DFT results

| Formula | Space group | experiment | Theory | Remark | ΔHf [eV per atom] |
|---|---|---|---|---|---|
| NaIrF₆ | No. 148 | - | r2SCAN meta-GGA | - | -2.08 |
| HgI₂ (mercury(II) iodide) | No. 33 | HgI2 (red α, tetragonal, P42/nmc): formation enthalpy -105.4 kJ/mol | r2SCAN+D4 | - | -0.34 |
| K₃LuI₆ | No. 5 | - | r2SCAN+rVV10 | - | -1.59 |
| TaWMoP₃ | No. 156 | - | optB86b-vdW | - | -0.67 |
| CoNiSi4 | R-3m | - | DFT (PBE) | doubtful: it includes the strain energy of another functional's geometry | -0.41 |
| ThOsBe | No. 109 | - | r2SCAN+rVV10 | - | -0.24 |
| SbAsO3 | Pna21 | - | r2SCAN meta-GGA | - | -1.31 |
| K₂TiF₆ (potassium fluorotitanate) | No. 164 | - | PBE0 | - | -3.42 |
| RbCrI₃ | No. 2 | - | r2SCAN+rVV10 | - | -1.01 |
| TiTaNbC3 | I4mm | - | r2SCAN meta-GGA | - | -0.87 |
| TaHf₂N₃ | No. 187 | - | DFT (PBEsol) | - | -1.42 |
| PbClF (lead fluorochloride) | No. 157 | PbClF (P4/nmm): formation enthalpy -534.7 kJ/mol (298 K) | r2SCAN+rVV10 | - | -2.02 |